{"compound": "VMo7Ge4Si12", "space_group": "P4/mmm", "method": "DFT (r2SCAN)", "shear modulus G [GPa]": 176, "E-modulus [GPa]": 409}
{"compound": "intermetallic CaIrZn3", "space_group": "P4/nmm", "method": "DFT (r2SCAN)", "shear modulus G [GPa]": 21.0, "E-modulus [GPa]": 57.6, "Poisson's ratio (μ)": 0.37, "theoretical density [g/cc]": 7.40, "bulk modulus [GPa]": 67.7, "elastic anisotropy index Aᵁ": 2.9}
{"compound": "CsSb2O8P", "space_group": "C2/m", "method": "DFT (r2SCAN)", "shear modulus G [GPa]": 49.2, "E-modulus [GPa]": 124, "Poisson's ratio (μ)": 0.26, "theoretical density [g/cc]": 4.56, "bulk modulus [GPa]": 84.0, "elastic anisotropy index Aᵁ": 0.71}
{"compound": "SnHPO3", "space_group": "Cc", "method": "r2SCAN+rVV10", "shear modulus G [GPa]": 20.0, "E-modulus [GPa]": 46.1, "Poisson's ratio (μ)": 0.15, "theoretical density [g/cc]": 3.94, "bulk modulus [GPa]": 17.7, "elastic anisotropy index Aᵁ": 1.3}
{"compound": "intermetallic La2CuAu", "space_group": "Pmn21", "method": "DFT (r2SCAN)", "shear modulus G [GPa]": 16.4, "E-modulus [GPa]": 45.4, "Poisson's ratio (μ)": 0.38, "theoretical density [g/cc]": 8.46, "bulk modulus [GPa]": 62.4, "elastic anisotropy index Aᵁ": 0.52}
{"compound": "scandium tungsten carbide (Sc2WC2)", "space_group": "C2/c", "method": "DFT (r2SCAN)", "shear modulus G [GPa]": 113, "E-modulus [GPa]": 275, "Poisson's ratio (μ)": 0.21, "theoretical density [g/cc]": 7.07, "bulk modulus [GPa]": 154, "elastic anisotropy index Aᵁ": 0.41}
{"compound": "iron titanium oxide (FeTi2O5)", "space_group": "Cmcm", "method": "r2SCAN+U", "shear modulus G [GPa]": 66.0, "E-modulus [GPa]": 177, "Poisson's ratio (μ)": 0.34, "theoretical density [g/cc]": 4.14, "bulk modulus [GPa]": 184, "elastic anisotropy index Aᵁ": 0.22}
{"compound": "PdSeO3", "space_group": "P21/m", "method": "r2SCAN+rVV10", "shear modulus G [GPa]": 13.8, "E-modulus [GPa]": 35.9, "Poisson's ratio (μ)": 0.30, "theoretical density [g/cc]": 5.16, "bulk modulus [GPa]": 28.7, "elastic anisotropy index Aᵁ": 7.8}
{"compound": "barium gallium niobium oxide (Ba3Ga2NbO9)", "space_group": "P-3m1", "method": "DFT (r2SCAN)", "shear modulus G [GPa]": 83.1, "E-modulus [GPa]": 213, "Poisson's ratio (μ)": 0.28, "theoretical density [g/cc]": 6.69, "bulk modulus [GPa]": 160, "elastic anisotropy index Aᵁ": 0.25}
{"compound": "intermetallic V8MoCr2", "space_group": "C2/m", "method": "DFT (r2SCAN)", "shear modulus G [GPa]": 42}
{"compound": "K2CeMnO4", "space_group": "P2/m", "method": "r2SCAN+U", "shear modulus G [GPa]": 39, "E-modulus [GPa]": 102}
{"compound": "intermetallic Ca3Rh2Ga3", "space_group": "Pnma", "method": "DFT (r2SCAN)", "shear modulus G [GPa]": 23.0, "E-modulus [GPa]": 61.8, "Poisson's ratio (μ)": 0.34, "theoretical density [g/cc]": 5.11, "bulk modulus [GPa]": 63.5, "elastic anisotropy index Aᵁ": 0.35}